Calculated properties

GaGeO3 (P-31m) by a calculation of effective masses (r2SCAN on HSE06's structure, without spin-orbit coupling) → density-of-states mass of the electrons 0.30 mₑ, density-of-states mass of the holes 1.93 mₑ, mean hole mass 0.95 mₑ, electrons' least distance to the next band, among the states near their edge 3.18 eV, electron mass in the lightest direction 0.24 mₑ, electron mass in the heaviest direction 0.34 mₑ
LiBe2BS4 (Pmn21) by a calculation of effective masses (r2SCAN on HSE06's structure, without spin-orbit coupling) → density-of-states mass of the electrons 1.02 mₑ, density-of-states mass of the holes 0.88 mₑ, mean hole mass 0.72 mₑ, electrons' least distance to the next band, among the states near their edge 1.06 eV, electron mass in the lightest direction 0.43 mₑ, electron mass in the heaviest direction 3.78 mₑ
BaCaTi2O6 (Amm2) by r2SCAN, without spin-orbit coupling, at 300 K → density-of-states mass of the electrons 1.85 mₑ, density-of-states mass of the holes 3.29 mₑ